Computed values

Calculations on La3Ir2Sn7 [Cmmm, No. 65] with r2SCAN yield an electronic DOS at the Fermi energy of 0.48 per eV per atom.